DFT results

compound	space group	theory	result
Cs₂CrCl₂F₄	#139	r2SCAN+U+rVV10	mh* (ab plane) 2.9 m0; mh* (∥ c) 4.1 m0
EuBe2(BO3)2	Fddd	HSE	calculated band-gap energy 3.81 eV